DFT results

Q: What does PBEsol give for Ba₄MgSe₅ (R3̄m, rhombohedral)?
A: The bulk modulus is 43 GPa.

Task: estimate the r2SCAN result for HfFeP (P6̄2m, hexagonal).
Answer: bulk modulus 185 GPa

Task: estimate the r2SCAN result for Al4SiO8 (C2/m).
Answer: bulk modulus 204 GPa
When Al4SiO8 (mullite, Pbam) is measured, the bulk modulus is 166.5 GPa (single crystal, 298 K, derived from single-crystal elastic constants, resonant ultrasound spectroscopy).

Q: What does r2SCAN give for CrHf₃₁N₁₆ (Pm, monoclinic)?
A: The bulk modulus is 195 GPa.

Q: What does r2SCAN give for CaWB₃ (P2₁/m, monoclinic)?
A: The bulk modulus is 190 GPa.

Task: estimate the HSE03 result for V₂Si (I4/mcm, tetragonal).
Answer: bulk modulus 206 GPa

Q: What does r2SCAN give for Ti₄Zn₃In (P4/mmm, tetragonal)?
A: The bulk modulus is 111 GPa.

Task: estimate the r2SCAN result for LaRh₂ZnSi (P4/nmm, tetragonal).
Answer: bulk modulus 136 GPa

Task: estimate the PET-OMat-S (machine-learned potential) result for LaAgMo₂O₈ (I4̄, tetragonal).
Answer: bulk modulus 70 GPa

Q: What does PBEsol give for La₃Zn₂Al (P4/mmm, tetragonal)?
A: The bulk modulus is 52 GPa.

Q: What does PET-OMAD-S (machine-learned potential) give for delafossite AgInO₂ (R3̄m, rhombohedral)?
A: The bulk modulus is 120 GPa.

Q: What does r²SCAN+rVV10 give for Ba₃(BO₃)Br₃ (P1̄, triclinic)?
A: The bulk modulus is 37 GPa.

Task: estimate the r²SCAN+rVV10 result for ordered In₀.₅Ga₀.₅As (Pna2₁, orthorhombic).
Answer: bulk modulus 67 GPa

Task: estimate the r²SCAN+rVV10 result for V₂CSe₂ (P3̄m1, trigonal).
Answer: bulk modulus 69 GPa

Task: estimate the PBEsol result for HfTaCu (P4/mmm, tetragonal).
Answer: bulk modulus 162 GPa

Q: What does r²SCAN+U give for MgNiF₆ (R3̄, rhombohedral)?
A: The bulk modulus is 46 GPa.

Q: What does PET-MAD-S 1.6 (machine-learned potential) give for ordered ZnS₀.₂₅Se₀.₂₅Te₀.₅ (I4̄2m, tetragonal)?
A: The bulk modulus is 55 GPa.

Q: What does r2SCAN give for Zr2Ni9Al (P4/mmm)?
A: The bulk modulus is 192 GPa.

Task: estimate the r2SCAN result for V3Mo5 (P4/mmm).
Answer: bulk modulus 247 GPa

Q: What does r2SCAN give for RhV₄S₈ (P1̄, triclinic)?
A: The bulk modulus is 74 GPa.

Q: What does r2SCAN give for Sr₆Mg₅In (Cmmm, orthorhombic)?
A: The bulk modulus is 22 GPa.

Task: estimate the Stillinger-Weber (force field) result for ordered HgS₀.₁₂₅Se₀.₈₇₅ (P3m1, trigonal).
Answer: bulk modulus 54 GPa

Task: estimate the r²SCAN+U result for MgFe2PdO6 (R3).
Answer: bulk modulus 191 GPa

Task: estimate the r²SCAN+rVV10 result for C₁₅H₁₄N₂O (P1̄, triclinic).
Answer: bulk modulus 13 GPa